FeRhSn4 [No. 97] by DFT-r2SCAN → field gradient Vzz (Fe) 1.51 ×10²¹ V/m², field gradient's asymmetry (Fe) 0.48, field gradient Vzz (Rh) -4.31 ×10²¹ V/m², field gradient's asymmetry (Rh) 0.47, field gradient Vzz (Sn) -10.8 ×10²¹ V/m², field gradient's asymmetry (Sn) 0.55
Zr2TiAu [Ama2] by DFT-r2SCAN → field gradient Vzz (Ti) 1.28 ×10²¹ V/m², field gradient's asymmetry (Ti) 0.44, quadrupole coupling size (Ti) 7.64 MHz, highest NQR line (Ti) 1.60 MHz
AgCu2GeF8 [P-1] by r²SCAN+U → field gradient Vzz (Ag) -10.1 ×10²¹ V/m², field gradient's asymmetry (Ag) 0.83, field gradient Vzz (Cu) 9.78 ×10²¹ V/m², field gradient's asymmetry (Cu) 0.24, quadrupole coupling size (Cu) 52.0 MHz, highest NQR line (Cu) 26.3 MHz
K2LiAlP2 [No. 72] by DFT-r2SCAN → field gradient Vzz (K) -0.67 ×10²¹ V/m², field gradient's asymmetry (K) 0.21, quadrupole coupling size (K) 0.971 MHz, highest NQR line (K) 0.489 MHz, field gradient Vzz (Li) 0.125 ×10²¹ V/m², field gradient's asymmetry (Li) 0.07
ScRh4B4 [P42/nmc] by DFT-r2SCAN → field gradient Vzz (B) -0.44 ×10²¹ V/m², field gradient's asymmetry (B) 0.54, quadrupole coupling size (B) 0.437 MHz, highest NQR line (B) 0.229 MHz
NiPdNbTe3 [No. 11] by r²SCAN+rVV10 → field gradient Vzz (Ni) -3.36 ×10²¹ V/m², field gradient's asymmetry (Ni) 0.56, quadrupole coupling size (Ni) 13.2 MHz, highest NQR line (Ni) 6.92 MHz, field gradient Vzz (Pd) 3.35 ×10²¹ V/m², field gradient's asymmetry (Pd) 0.19
Ti11Ni4Zn9 [No. 65] by DFT-r2SCAN → field gradient Vzz (Ni) 4.09 ×10²¹ V/m², field gradient's asymmetry (Ni) 0.17, quadrupole coupling size (Ni) 16.0 MHz, highest NQR line (Ni) 8.06 MHz
BaCuCo2Cl8 [No. 2] by r²SCAN+U+rVV10 → field gradient Vzz (Ba) 5.12 ×10²¹ V/m², field gradient's asymmetry (Ba) 0.83, quadrupole coupling size (Ba) 29.2 MHz, highest NQR line (Ba) 16.2 MHz, field gradient Vzz (Cu) -16.1 ×10²¹ V/m², field gradient's asymmetry (Cu) 0.05
Cu4Zn5Ga [No. 12] by DFT-r2SCAN → field gradient Vzz (Ga) 11.4 ×10²¹ V/m², field gradient's asymmetry (Ga) 0.01, quadrupole coupling size (Ga) 47.1 MHz, highest NQR line (Ga) 23.5 MHz
Zr2NiAu3Al2 [No. 156] by DFT-r2SCAN → field gradient Vzz (Ni) 3.73 ×10²¹ V/m², field gradient's asymmetry (Ni) 0.00, quadrupole coupling size (Ni) 14.6 MHz, highest NQR line (Ni) 7.31 MHz
CaZn2(AsO4)2 [No. 2] by DFT-r2SCAN → field gradient Vzz (Ca) -1.84 ×10²¹ V/m², field gradient's asymmetry (Ca) 0.87, quadrupole coupling size (Ca) 1.82 MHz, highest NQR line (Ca) 0.358 MHz
NiTa8C4S8 [No. 166] by DFT-r2SCAN → field gradient Vzz (Ni) 0.51 ×10²¹ V/m², field gradient's asymmetry (Ni) 0.00, quadrupole coupling size (Ni) 1.99 MHz, highest NQR line (Ni) 0.997 MHz
Y6GeC2Se3 [No. 12] by DFT-r2SCAN → field gradient Vzz (Ge) 5.23 ×10²¹ V/m², field gradient's asymmetry (Ge) 0.52, quadrupole coupling size (Ge) 24.8 MHz, highest NQR line (Ge) 4.04 MHz, field gradient Vzz (C) -0.34 ×10²¹ V/m², field gradient's asymmetry (C) 0.76
Ca7Pd2Ag2 [No. 44] by DFT-r2SCAN → field gradient Vzz (Pd) 3.75 ×10²¹ V/m², field gradient's asymmetry (Pd) 0.96, quadrupole coupling size (Pd) 59.8 MHz, highest NQR line (Pd) 15.9 MHz
Y4Pd3Al16 [No. 123] by DFT-r2SCAN → field gradient Vzz (Y) 2.89 ×10²¹ V/m², field gradient's asymmetry (Y) 0.70
Li2U3V2O15 [No. 141] by DFT-r2SCAN → field gradient Vzz (Li) 0.22 ×10²¹ V/m², field gradient's asymmetry (Li) 0.99, quadrupole coupling size (Li) 0.210 MHz, highest NQR line (Li) 0.121 MHz, field gradient Vzz (V) 4.31 ×10²¹ V/m², field gradient's asymmetry (V) 0.38